First-principles data

At the WC level, BeZn3Te4 [I-42m] shows a volume of the conventional unit cell (16 atoms) of 419.2 Å³ and a volume per atom of 26.20 Å³.
According to revTPSS, W3Nb [P2/m] has a volume of the conventional unit cell of 64.71 Å³ and a number of formula units Z of 1.
At the r2SCAN meta-GGA level, Mg5Zn6 [Cmmm] shows a volume of the conventional unit cell (22 atoms) of 383.0 Å³.
According to WC, Cd3HgSe2S2 [Amm2] has a volume of the conventional unit cell (16 atoms) of 420.2 Å³ and a volume per atom of 26.26 Å³.
At the MACE-MPA-0 (machine-learned potential) level, Zr2Al3Ge [Pmm2] shows a volume of the conventional unit cell of 106.7 Å³, a number of formula units Z of 1 and a volume per atom of 17.79 Å³.
According to SevenNet-0 (machine-learned potential), NiTiO3 [R-3] has a volume of the conventional unit cell (hexagonal axes) of 629.4 Å³, a number of atoms in the cell of 60 and a volume per atom of 10.49 Å³.
According to DFT (PBE), rock-salt magnesium monoxide has a volume of the conventional unit cell of 76.76 Å³ and a number of atoms in the cell of 8.
According to PET-OMat-S (machine-learned potential), VCr5Co4 [P4/mmm] has a volume of the conventional unit cell (Z = 1) of 117.4 Å³.
At the PET-OMat-S (machine-learned potential) level, antifluorite sodium monosulfide shows a volume of the conventional unit cell of 283.3 Å³, a number of atoms in the cell of 12 and a volume per atom of 23.61 Å³.
At the DFT-LDA level, Mg2NiAg [Fm-3m] shows a volume of the conventional unit cell of 240.0 Å³ and a number of atoms in the cell of 16.
At the r2SCAN+rVV10 level, YHBr2 [P6_3/mmc] shows a volume of the conventional unit cell of 176.5 Å³ and a number of atoms in the cell of 8.
According to vdW-DF3-opt2, antimony sulphoiodide [C2/m] has a volume of the conventional unit cell (12 atoms) of 360.8 Å³.
At the r2SCAN meta-GGA level, HfCu3S4 [P-43m] shows a volume of the conventional unit cell of 169.4 Å³ and a number of atoms in the cell of 8.
According to PBE+D3(BJ), HgAsSe3 [C2/m] has a volume of the conventional unit cell of 515.3 Å³ and a number of atoms in the cell of 20.
At the DFT-LDA level, AuVF6 [R-3] shows a volume of the conventional unit cell (hexagonal axes) of 301.0 Å³, a number of atoms in the cell of 24 and a volume per atom of 12.54 Å³.
According to r2SCAN+rVV10, YBiSe [P4/nmm] has a volume of the conventional unit cell of 160.0 Å³, a number of atoms in the cell of 6 and a volume per atom of 26.67 Å³.